compound, space group, theory, remark, total spin moment [μB/formula unit]
Ta8Ru, R-3, r²SCAN+rVV10, -, 0.00
SnFeMnSe3, "Cmcm, No. 63", r²SCAN+rVV10, -, 1.00
Cs2SrMnI2Br4, I4/mmm, TASK, another spin order may be lower, 5.0
AlTc3W2, "P4/mmm, No. 123", r2SCAN, -, 0.00
HfAsS, "Immm, No. 71", r²SCAN+rVV10, -, 0.00
MgSHCl, "P63mc, No. 186", r²SCAN+rVV10, -, 0.00
marokite (Mn2CaO4), -, optB88-vdW, in its own antiferromagnetic order, 0.00
NiMgO2, "P4/m, No. 83", HSE06, -, 0.00
LiTbMg5, I-4m2, r2SCAN, 4f moments left out, 0.00
ZrPuCa2N4, "P2/m, No. 10", r2SCAN, -, 0.00
Zr3PbO2, "Cmcm, No. 63", r²SCAN+rVV10, -, 0.00
AlAuTi, "P63/mmc, No. 194", r2SCAN, -, 0.00
Tm3Pd8Sb4, Fm-3m, PBEsol, 4f moments left out, 0.00
Co3Ni5, P2/m, r2SCAN, -, 8.97
TiMnCuAs, I41/amd, PBE, -, 0.00
TaAl3Ga2PbO11, "P63mc, No. 186", r2SCAN, -, 0.00
AlCo5Si2, "R-3m, No. 166", r2SCAN, -, 5.51
CoCuCl3, "Cmc21, No. 36", r²SCAN+D3(BJ), another spin order may be lower, 3.0
Al2FeO4 spinel, -, vdW-DF3-opt2, in its own antiferromagnetic order, 0.00
AlTiFe2, "Fm-3m, No. 225", r2SCAN, -, 1.15
Th2Rh3Si5, Ibam, PBE, -, 0.00
Hf2SeS2, "P3m1, No. 156", vdW-DF-cx, -, 0.00
SrCsH3, "Pm-3m, No. 221", r2SCAN, -, 0.00
VTa3O8, "I-42m, No. 121", r²SCAN+D3(BJ)-ATM, another spin order may be lower, 4.00
Al2In3Cu3As2Se6, "I-43m, No. 217", r²SCAN+rVV10, -, 0.00
Al3Ge, "Pm-3m, No. 221", r2SCAN, -, 0.00
Ga5P3Se2S, "Pmm2, No. 25", r2SCAN, -, 0.00
YB, P4/mmm, r2SCAN, -, 0.2
AlCuZr, "Imma, No. 74", AM05, "doubtful: a missing or small moment may come from starting with too little spin, or none", 0.00
Co2Be3O5, "Cc, No. 9", r²SCAN+U, -, 0.00
SnMn3, "Fm-3m, No. 225", LDA, not the ground state, 7.84
UPb2Cl8, "C2/m, No. 12", r²SCAN+rVV10, -, 2.00